r²SCAN gives MgNiGe (No. 62) an energy liberated on incorporation of O2 of 10.77 eV per molecule and an O2 mass uptake (step 1) of 10.3 %.